[r²SCAN shifted to the HSE06 gap] 4H-ZnS: lowest photon energy with direct absorption coefficient α_dir ≥ 1 μm⁻¹ = 3.44 eV, computed energy difference ΔE (absorption onset minus band gap) = 0.03 eV, lowest photon energy with direct absorption coefficient α_dir ≥ 10 μm⁻¹ = 4.69 eV, α at 589 nm (direct transitions only) = 0.00 per μm, limiting efficiency of a 0.5-micrometre-thick solar cell based on the direct absorption spectrum = 1.5 %
[r²SCAN+U shifted to the HSE06 gap] Li5MoBr8 (lithium molybdenum bromide) (Cmmm): lowest photon energy with direct absorption coefficient α_dir ≥ 1 μm⁻¹ = 3.72 eV, computed energy difference ΔE (absorption onset minus band gap) = 0.00 eV, lowest photon energy with direct absorption coefficient α_dir ≥ 10 μm⁻¹ = 4.12 eV, α at 589 nm (direct transitions only) = 0.00 per μm, limiting efficiency of a 0.5-micrometre-thick solar cell based on the direct absorption spectrum = 0.4 %
[r²SCAN+rVV10 shifted to the HSE06 gap] CsAgB2Cl8 (P-3): lowest photon energy with direct absorption coefficient α_dir ≥ 1 μm⁻¹ = 5.99 eV, computed energy difference ΔE (absorption onset minus band gap) = 0.30 eV, lowest photon energy with direct absorption coefficient α_dir ≥ 10 μm⁻¹ = 6.91 eV, α at 589 nm (direct transitions only) = 0.00 per μm, limiting efficiency of a 0.5-micrometre-thick solar cell based on the direct absorption spectrum = 0.0 %
[r²SCAN+rVV10 shifted to the HSE06 gap] MgMnSe2 (Pna21): lowest photon energy with direct absorption coefficient α_dir ≥ 1 μm⁻¹ = 3.59 eV, computed energy difference ΔE (absorption onset minus band gap) = 0.06 eV, lowest photon energy with direct absorption coefficient α_dir ≥ 10 μm⁻¹ = 3.90 eV, α at 589 nm (direct transitions only) = 0.00 per μm, limiting efficiency of a 0.5-micrometre-thick solar cell based on the direct absorption spectrum = 0.9 %
[r²SCAN shifted to the HSE06 gap] Li2CuCl4 (lithium copper chloride) (C2/m): lowest photon energy with direct absorption coefficient α_dir ≥ 1 μm⁻¹ = 3.10 eV, computed energy difference ΔE (absorption onset minus band gap) = 0.12 eV, lowest photon energy with direct absorption coefficient α_dir ≥ 10 μm⁻¹ = 3.29 eV, α at 589 nm (direct transitions only) = 0.00 per μm, limiting efficiency of a 0.5-micrometre-thick solar cell based on the direct absorption spectrum = 3.3 %
[r²SCAN shifted to the HSE06 gap] Pr2(HPO3)3·H2O (P21/c) (remark: 4f levels left out): lowest photon energy with direct absorption coefficient α_dir ≥ 1 μm⁻¹ = 7.48 eV, computed energy difference ΔE (absorption onset minus band gap) = 0.05 eV, lowest photon energy with direct absorption coefficient α_dir ≥ 10 μm⁻¹ = 7.95 eV, α at 589 nm (direct transitions only) = 0.00 per μm, limiting efficiency of a 0.5-micrometre-thick solar cell based on the direct absorption spectrum = 0.0 %
[r²SCAN+U shifted to the HSE06 gap] K2Ni(H2P2O7)2·2H2O (P-1): lowest photon energy with direct absorption coefficient α_dir ≥ 1 μm⁻¹ = 6.87 eV, computed energy difference ΔE (absorption onset minus band gap) = 0.60 eV, lowest photon energy with direct absorption coefficient α_dir ≥ 10 μm⁻¹ = 7.51 eV, α at 589 nm (direct transitions only) = 0.00 per μm, limiting efficiency of a 0.5-micrometre-thick solar cell based on the direct absorption spectrum = 0.0 %
[r²SCAN+rVV10 shifted to the HSE06 gap] Li2AgBiBr6 (C2): lowest photon energy with direct absorption coefficient α_dir ≥ 1 μm⁻¹ = 3.63 eV, computed energy difference ΔE (absorption onset minus band gap) = 0.02 eV, lowest photon energy with direct absorption coefficient α_dir ≥ 10 μm⁻¹ = 3.82 eV, α at 589 nm (direct transitions only) = 0.00 per μm, limiting efficiency of a 0.5-micrometre-thick solar cell based on the direct absorption spectrum = 0.7 %
[r²SCAN+rVV10 shifted to the HSE06 gap] RbCuThS3 (Cmcm): lowest photon energy with direct absorption coefficient α_dir ≥ 1 μm⁻¹ = 3.37 eV, computed energy difference ΔE (absorption onset minus band gap) = 0.38 eV, lowest photon energy with direct absorption coefficient α_dir ≥ 10 μm⁻¹ = 3.86 eV, α at 589 nm (direct transitions only) = 0.00 per μm, limiting efficiency of a 0.5-micrometre-thick solar cell based on the direct absorption spectrum = 2.0 %
[r²SCAN+rVV10 shifted to the HSE06 gap] C14H8N6S2 (P-1): lowest photon energy with direct absorption coefficient α_dir ≥ 1 μm⁻¹ = 3.54 eV, computed energy difference ΔE (absorption onset minus band gap) = 0.06 eV, lowest photon energy with direct absorption coefficient α_dir ≥ 10 μm⁻¹ = 3.71 eV, α at 589 nm (direct transitions only) = 0.00 per μm, limiting efficiency of a 0.5-micrometre-thick solar cell based on the direct absorption spectrum = 1.1 %
[r²SCAN+rVV10 shifted to the HSE06 gap] C6HF3N4 (P212121): lowest photon energy with direct absorption coefficient α_dir ≥ 1 μm⁻¹ = 4.45 eV, computed energy difference ΔE (absorption onset minus band gap) = 0.03 eV, lowest photon energy with direct absorption coefficient α_dir ≥ 10 μm⁻¹ = 4.49 eV, α at 589 nm (direct transitions only) = 0.00 per μm, limiting efficiency of a 0.5-micrometre-thick solar cell based on the direct absorption spectrum = 0.0 %
[r²SCAN shifted to the HSE06 gap + SOC] ordered LaI1.5Cl1.5 (P-6): lowest photon energy with direct absorption coefficient α_dir ≥ 1 μm⁻¹ = 3.64 eV, computed energy difference ΔE (absorption onset minus band gap) = 0.06 eV, lowest photon energy with direct absorption coefficient α_dir ≥ 10 μm⁻¹ = 4.02 eV, α at 589 nm (direct transitions only) = 0.00 per μm, limiting efficiency of a 0.5-micrometre-thick solar cell based on the direct absorption spectrum = 0.8 %
[r²SCAN shifted to the HSE06 gap] LiBi3O4Br2 (Amm2): lowest photon energy with direct absorption coefficient α_dir ≥ 1 μm⁻¹ = 4.13 eV, computed energy difference ΔE (absorption onset minus band gap) = 0.79 eV, lowest photon energy with direct absorption coefficient α_dir ≥ 10 μm⁻¹ = 4.34 eV, α at 589 nm (direct transitions only) = 0.00 per μm, limiting efficiency of a 0.5-micrometre-thick solar cell based on the direct absorption spectrum = 0.0 %
[r²SCAN+rVV10 shifted to the HSE06 gap] SiSeS (Ima2): lowest photon energy with direct absorption coefficient α_dir ≥ 1 μm⁻¹ = 3.90 eV, computed energy difference ΔE (absorption onset minus band gap) = 0.70 eV, lowest photon energy with direct absorption coefficient α_dir ≥ 10 μm⁻¹ = 4.46 eV, α at 589 nm (direct transitions only) = 0.00 per μm, limiting efficiency of a 0.5-micrometre-thick solar cell based on the direct absorption spectrum = 0.3 %
[r²SCAN shifted to the HSE06 gap] Cs2In2(Te4O10)(TeO3)2 (P-1): lowest photon energy with direct absorption coefficient α_dir ≥ 1 μm⁻¹ = 4.44 eV, computed energy difference ΔE (absorption onset minus band gap) = 0.08 eV, lowest photon energy with direct absorption coefficient α_dir ≥ 10 μm⁻¹ = 4.91 eV, α at 589 nm (direct transitions only) = 0.00 per μm, limiting efficiency of a 0.5-micrometre-thick solar cell based on the direct absorption spectrum = 0.0 %
[r²SCAN+rVV10 shifted to the HSE06 gap] C13H8N2O5 (Fdd2): lowest photon energy with direct absorption coefficient α_dir ≥ 1 μm⁻¹ = 3.60 eV, computed energy difference ΔE (absorption onset minus band gap) = 0.18 eV, lowest photon energy with direct absorption coefficient α_dir ≥ 10 μm⁻¹ = 4.00 eV, α at 589 nm (direct transitions only) = 0.00 per μm, limiting efficiency of a 0.5-micrometre-thick solar cell based on the direct absorption spectrum = 0.8 %
[r²SCAN shifted to the HSE06 gap] La2MoO6 (lanthanum molybdenum oxide) (I41/acd): lowest photon energy with direct absorption coefficient α_dir ≥ 1 μm⁻¹ = 4.21 eV, computed energy difference ΔE (absorption onset minus band gap) = 0.20 eV, lowest photon energy with direct absorption coefficient α_dir ≥ 10 μm⁻¹ = 4.93 eV, α at 589 nm (direct transitions only) = 0.00 per μm, limiting efficiency of a 0.5-micrometre-thick solar cell based on the direct absorption spectrum = 0.0 %
[r²SCAN+U shifted to the HSE06 gap] Li2Fe4O3F8 (P-1): lowest photon energy with direct absorption coefficient α_dir ≥ 1 μm⁻¹ = 3.73 eV, computed energy difference ΔE (absorption onset minus band gap) = 0.02 eV, lowest photon energy with direct absorption coefficient α_dir ≥ 10 μm⁻¹ = 3.95 eV, α at 589 nm (direct transitions only) = 0.00 per μm, limiting efficiency of a 0.5-micrometre-thick solar cell based on the direct absorption spectrum = 0.4 %
[r²SCAN+rVV10 shifted to the HSE06 gap] SrPbSiS4 (P21/m): lowest photon energy with direct absorption coefficient α_dir ≥ 1 μm⁻¹ = 3.55 eV, computed energy difference ΔE (absorption onset minus band gap) = 0.25 eV, lowest photon energy with direct absorption coefficient α_dir ≥ 10 μm⁻¹ = 3.99 eV, α at 589 nm (direct transitions only) = 0.00 per μm, limiting efficiency of a 0.5-micrometre-thick solar cell based on the direct absorption spectrum = 1.0 %
[r²SCAN+rVV10 shifted to the HSE06 gap] LiH6I (Immm): lowest photon energy with direct absorption coefficient α_dir ≥ 1 μm⁻¹ = 5.88 eV, computed energy difference ΔE (absorption onset minus band gap) = 0.04 eV, lowest photon energy with direct absorption coefficient α_dir ≥ 10 μm⁻¹ = 6.23 eV, α at 589 nm (direct transitions only) = 0.00 per μm, limiting efficiency of a 0.5-micrometre-thick solar cell based on the direct absorption spectrum = 0.0 %
[r²SCAN+rVV10 shifted to the HSE06 gap] Rb2KLaBr6 (rubidium potassium lanthanum bromide) (P21/c): lowest photon energy with direct absorption coefficient α_dir ≥ 1 μm⁻¹ = 5.94 eV, computed energy difference ΔE (absorption onset minus band gap) = 0.05 eV, lowest photon energy with direct absorption coefficient α_dir ≥ 10 μm⁻¹ = 6.01 eV, α at 589 nm (direct transitions only) = 0.00 per μm, limiting efficiency of a 0.5-micrometre-thick solar cell based on the direct absorption spectrum = 0.0 %
[r²SCAN+U shifted to the HSE06 gap] Co10Ge3O16 (R-3m): lowest photon energy with direct absorption coefficient α_dir ≥ 1 μm⁻¹ = 3.88 eV, computed energy difference ΔE (absorption onset minus band gap) = 0.64 eV, lowest photon energy with direct absorption coefficient α_dir ≥ 10 μm⁻¹ = 4.46 eV, α at 589 nm (direct transitions only) = 0.00 per μm, limiting efficiency of a 0.5-micrometre-thick solar cell based on the direct absorption spectrum = 0.3 %
[r²SCAN shifted to the HSE06 gap] Tl2CrO4 (C2/m): lowest photon energy with direct absorption coefficient α_dir ≥ 1 μm⁻¹ = 3.35 eV, computed energy difference ΔE (absorption onset minus band gap) = 0.20 eV, lowest photon energy with direct absorption coefficient α_dir ≥ 10 μm⁻¹ = 3.52 eV, α at 589 nm (direct transitions only) = 0.00 per μm, limiting efficiency of a 0.5-micrometre-thick solar cell based on the direct absorption spectrum = 2.1 %
[r²SCAN shifted to the HSE06 gap] Na3Gd(BO3)2 (P21/c): lowest photon energy with direct absorption coefficient α_dir ≥ 1 μm⁻¹ = 6.09 eV, computed energy difference ΔE (absorption onset minus band gap) = 0.45 eV, lowest photon energy with direct absorption coefficient α_dir ≥ 10 μm⁻¹ = 6.80 eV, α at 589 nm (direct transitions only) = 0.00 per μm, limiting efficiency of a 0.5-micrometre-thick solar cell based on the direct absorption spectrum = 0.0 %
[r²SCAN+rVV10 shifted to the HSE06 gap] RbNa2BS3 (Pmmn): lowest photon energy with direct absorption coefficient α_dir ≥ 1 μm⁻¹ = 4.34 eV, computed energy difference ΔE (absorption onset minus band gap) = 0.83 eV, lowest photon energy with direct absorption coefficient α_dir ≥ 10 μm⁻¹ = 4.58 eV, α at 589 nm (direct transitions only) = 0.00 per μm, limiting efficiency of a 0.5-micrometre-thick solar cell based on the direct absorption spectrum = 0.1 %
[r²SCAN+U shifted to the HSE06 gap] Ba3MnGe2O8 (P-3m1): lowest photon energy with direct absorption coefficient α_dir ≥ 1 μm⁻¹ = 5.29 eV, computed energy difference ΔE (absorption onset minus band gap) = 0.85 eV, lowest photon energy with direct absorption coefficient α_dir ≥ 10 μm⁻¹ = 5.95 eV, α at 589 nm (direct transitions only) = 0.00 per μm, limiting efficiency of a 0.5-micrometre-thick solar cell based on the direct absorption spectrum = 0.0 %
[r²SCAN shifted to the HSE06 gap] KNaPtH6 (potassium sodium platinum hydride) (P312): lowest photon energy with direct absorption coefficient α_dir ≥ 1 μm⁻¹ = 5.45 eV, computed energy difference ΔE (absorption onset minus band gap) = 0.51 eV, lowest photon energy with direct absorption coefficient α_dir ≥ 10 μm⁻¹ = 5.80 eV, α at 589 nm (direct transitions only) = 0.00 per μm, limiting efficiency of a 0.5-micrometre-thick solar cell based on the direct absorption spectrum = 0.0 %
[r²SCAN shifted to the HSE06 gap] NaIn(TeO3)2 (Pbca): lowest photon energy with direct absorption coefficient α_dir ≥ 1 μm⁻¹ = 4.59 eV, computed energy difference ΔE (absorption onset minus band gap) = 0.25 eV, lowest photon energy with direct absorption coefficient α_dir ≥ 10 μm⁻¹ = 4.80 eV, α at 589 nm (direct transitions only) = 0.00 per μm, limiting efficiency of a 0.5-micrometre-thick solar cell based on the direct absorption spectrum = 0.0 %
[r²SCAN shifted to the HSE06 gap] BaSr2O3 (barium strontium oxide) (P-3m1): lowest photon energy with direct absorption coefficient α_dir ≥ 1 μm⁻¹ = 4.16 eV, computed energy difference ΔE (absorption onset minus band gap) = 0.01 eV, lowest photon energy with direct absorption coefficient α_dir ≥ 10 μm⁻¹ = 4.70 eV, α at 589 nm (direct transitions only) = 0.00 per μm, limiting efficiency of a 0.5-micrometre-thick solar cell based on the direct absorption spectrum = 0.0 %
[r²SCAN+rVV10 shifted to the HSE06 gap] C20H20N4 (P-1): lowest photon energy with direct absorption coefficient α_dir ≥ 1 μm⁻¹ = 3.82 eV, computed energy difference ΔE (absorption onset minus band gap) = 0.04 eV, lowest photon energy with direct absorption coefficient α_dir ≥ 10 μm⁻¹ = 5.26 eV, α at 589 nm (direct transitions only) = 0.00 per μm, limiting efficiency of a 0.5-micrometre-thick solar cell based on the direct absorption spectrum = 0.2 %
[r²SCAN shifted to the HSE06 gap] Gd2Ge2O7 (C2/m): lowest photon energy with direct absorption coefficient α_dir ≥ 1 μm⁻¹ = 5.86 eV, computed energy difference ΔE (absorption onset minus band gap) = 0.12 eV, lowest photon energy with direct absorption coefficient α_dir ≥ 10 μm⁻¹ = 6.58 eV, α at 589 nm (direct transitions only) = 0.00 per μm, limiting efficiency of a 0.5-micrometre-thick solar cell based on the direct absorption spectrum = 0.0 %
[r²SCAN shifted to the HSE06 gap] Gd2P3N7 (P-421m): lowest photon energy with direct absorption coefficient α_dir ≥ 1 μm⁻¹ = 5.10 eV, computed energy difference ΔE (absorption onset minus band gap) = 0.66 eV, lowest photon energy with direct absorption coefficient α_dir ≥ 10 μm⁻¹ = 5.50 eV, α at 589 nm (direct transitions only) = 0.00 per μm, limiting efficiency of a 0.5-micrometre-thick solar cell based on the direct absorption spectrum = 0.0 %